When tetragonal ScNbO$_4$ (P-4m2) is calculated with DFT (PBEsol), the volume of the unit cell is 62.45 Å³ and the number of atoms in the cell is 6.